{"formula": "Sr2LaF8", "sg": "Immm", "xc": "r2SCAN", "bulk over shear modulus": 2.11, "longitudinal sound speed [km/s]": 4.89, "transverse sound speed [km/s]": 2.64, "mean sound speed [km/s]": 2.94, "Debye temperature [K]": 364, "minimum lattice thermal conductivity [W/(m K)]": 0.98}
{"formula": "C2H12GaN2O11P3", "sg": "Cc", "xc": "HSE06", "theoretical least direct gap [eV]": 7.03, "theoretical band gap with spin-orbit coupling [eV]": 7.00}
{"formula": "Rb2MgPu3O12", "sg": "P-1", "xc": "r²SCAN+U", "electrons per atom (filled shells, Rb 4p)": 6.0, "band centre from the valence band top (filled shells, Rb 4p) [eV]": -9.80, "electrons per atom (filled shells, Pu 6d)": 1.6, "band centre from the valence band top (filled shells, Pu 6d) [eV]": -3.75, "electrons per atom (filled shells, Pu 5f)": 4.8, "band centre from the valence band top (filled shells, Pu 5f) [eV]": -2.21}
{"formula": "Pb2UF8", "sg": "I4/mmm", "xc": "r²SCAN+U", "electrons per atom (filled shells, U 5f)": 2.6, "band centre from the valence band top (filled shells, U 5f) [eV]": -1.11, "electrons per atom (filled shells, F 2p)": 5.5, "band centre from the valence band top (filled shells, F 2p) [eV]": -4.57}
{"formula": "Tl2GaVCl6", "sg": "P-1", "xc": "r²SCAN+U+rVV10", "energy above hull [meV/atom]": 128, "density [g/cm³]": 4.64, "formation energy with spin-orbit coupling [eV/atom]": -1.175}
{"formula": "NaP7", "sg": "I4_1/acd", "xc": "r²SCAN shifted to the HSE06 gap", "refractive index at 589 nm (across c)": 2.81, "refractive index at 589 nm (along c)": 3.28}
{"formula": "ScF3", "sg": "R-3c", "case": "at 300 K", "xc": "r2SCAN", "median free path (heat carriers) [nm]": 2.3, "median speed (heat carriers) [km/s]": 3.2, "median lifetime (heat carriers) [ps]": 0.60}
{"formula": "SrYbI2F2", "sg": "P4mm", "xc": "r²SCAN shifted to the HSE06 gap+SOC", "refractive index at 589 nm (across c)": 1.95, "refractive index at 589 nm (along c)": 1.87}